Calculated properties

## Sr3ZnNiO6 in R-3c
r²SCAN+U results
cell volume per atom: 13 A^3/atom

## ordered AuIn0.5Al1.5 in P-4m2, no. 115
HSE06 results
lowest optical-branch frequency at the BZ center (negative for an imaginary mode): 70.39 cm⁻¹

## MoSi2-type Ti2Pd, substitutional vanadium on the Pd site, 1-in-9 replacement
r²SCAN+D3(BJ)-ATM results
D(E) averaged from about 0.4 eV below to about 0.4 eV above E_F: 0.758 states/eV per atom
spin polarization near the Fermi level: -6.10 %
M_tot per cell: 3.556 μ_B
largest on-site spin moment: 2.299 μ_B

## stibiocolumbite (NbSbO4), substitutional N on the O site, Wyck. 4a, frac. coords. 0.15 0.83 0.84, most defect-favoring growth limit
r²SCAN with HSE06 band edges results
remark: further charges may be stable
defect formation energy at mid-gap: 2.15 eV

## Nb1 Sb1 Sn1 in Fddd, no. 70
r2SCAN results
d_NN(Nb–Nb): 2.83 Å
d_NN(Nb–Sn): 2.89 Å
d_NN(Sb–Sb): 2.92 Å

## Cu1 La1 O3 in Pnma, no. 62, temperature: 300
Boltzmann equation in PET-MAD, on a structure that the potential relaxed and DFT didn't results
mean lattice thermal conductivity κ_L at 300 K (BTE, machine learning potential): 6.92 W/(m·K)
lattice thermal conductivity (LTC) along the highest-LTC direction, MLFF-based BTE, 300 K: 10.90 W/(m·K)
phonon thermal conductivity κ_ph in the direction where it is lowest, from the Boltzmann equation with an ML potential at 300 K: 4.28 W/(m·K)
lattice thermal conductivity anisotropy ratio κ_max/κ_min at 300 K (BTE, machine-learned potential): 2.55
orientation-averaged phonon thermal conductivity at 300 K excluding phonon-isotope scattering (BTE with MLIP force constants): 6.94 W/(m·K)
avg. phonon linewidth/frequency (300 K, BTE, ML potential): 1.72 %

## Li3 Pm1 S6 Sc2 in C2/m, no. 12
HSE06 results
remark: 4f levels left out
calculated bandgap: 2.6 eV

## Ga3 Pd2 Sr3 in Cmcm, no. 63
r2SCAN results
electronic density of states at the Fermi level N(E_F): 0.47 per eV per atom